According to r²SCAN, K$_2$AgAuO$_4$ (Amm2) has a heat of formation of -0.84 eV/atom. At the r2SCAN+rVV10 shifted to the HSE06 gap level, Al$_2$Te$_3$ (Cc) shows a refractive index at 589 nm for light polarized at 9° to a of 2.95, an index of refraction for b-polarized light (589 nm) of 3.02 and a refractive index (589 nm, nearly ⊥ ab plane) of 3.04.